First-principles data

We ran r2SCAN+U on CeFe2GeO6 in C2/m and found that its E above hull is 216 meV/atom and its mass density is 6.00 g cm⁻³.
When MgO3Po in Pnma is calculated with DFT-r2SCAN, the E above hull is 0.0 meV/atom, the cohesive energy is 4.33 eV per atom, the mass density is 7.75 g cm⁻³ and the formation enthalpy with spin-orbit coupling is -1.725 eV per atom.
When O9S2U in P-1 is calculated with DFT-r2SCAN, the E above hull is 0.0 meV/atom, the cohesive energy is 5.05 eV per atom, the mass density is 4.31 g cm⁻³ and the formation enthalpy with spin-orbit coupling is -1.972 eV per atom.
We ran r2SCAN+rVV10 on Li2NpPb3Se6 in C2/m and found that its E above hull is 17 meV/atom, its cohesive energy is 3.89 eV per atom, its mass density is 7.20 g cm⁻³ and its formation enthalpy with spin-orbit coupling is -1.023 eV per atom.